Within optPBE-vdW, tetragonal MgCdRh$_{8}$Zn$_{4}$Ge$_{2}$ (I4/mmm, No. 139) is found to have a cell volume V of 463.5 Å³, a number of formula units Z of 2 and a volume per atom of 14.48 Å³.
YTaO4 (Pmn21) was studied in r²SCAN, where its cell volume V (12 atoms) equals 262.8 Å³.
trigonal Pt$_{3}$Au$_{2}$ (P-3m1, No. 164) was studied in MS0, where its unit-cell volume (5 atoms) equals 77.43 Å³ and its volume per atom equals 15.49 Å³.
HfTi2Zn3 (P4/mmm) was studied in PET-OMat-S (machine-learned potential), where its volume of the conventional unit cell (Z = 1) equals 98.25 Å³.
Within LDA, LaZnSi (P-6m2) is found to have a unit-cell volume of 63.58 Å³ and a number of atoms in the cell of 3.
Within PBEsol, YVN2 (R-3m) is found to have a volume of the unit cell (hexagonal axes, 12 atoms) of 130.5 Å³.
Within GFN1-xTB (tight binding), hexagonal SnGe (P6$_{3}$/mmc, No. 194) (remark: doubtful: it relaxed to a cell whose proportions differ from the given one's by over 8%) is found to have a unit cell volume of 85.35 Å³ and a number of formula units Z of 2.
tetragonal ScCu$_{2}$Ga (P4/mmm, No. 123) was studied in r²SCAN, where its unit-cell volume equals 60.25 Å³ and its number of atoms in the cell equals 4.
Within HSE06+D3, tetragonal FeWO$_{4}$Cl (P4/nmm, No. 129) is found to have a cell volume V (Z = 2) of 230.0 Å³.
cubic Sc$_{4}$Cu$_{3}$Ag (Im-3m, No. 229) was studied in PBEsol, where its cell volume (16 atoms) equals 277.6 Å³ and its volume per atom equals 17.35 Å³.
monoclinic MnSbTe (P2$_{1}$/c, No. 14) was studied in PET-OMat-S (machine-learned potential), where its unit-cell volume (Z = 4) equals 256.5 Å³.
chalcopyrite CuInS$_{2}$ was studied in r2SCAN+rVV10, where its cell volume (16 atoms) equals 334.9 Å³.